Q: What does PET-OMAD-S (machine-learned potential) give for Nb3Au [Pm-3n]?
A: The unit cell volume (8 atoms) is 138.5 Å³.